DFT results

r²SCAN+rVV10 gives interstitial In in In3Te2 [R-3m] an Eb of one added In atom of -0.93 eV, a lattice volume expansion due to a single indium interstitial of 48.2 Å3 and a change in total magnetization of the cell upon insertion of one In atom of 0.00 μ_B.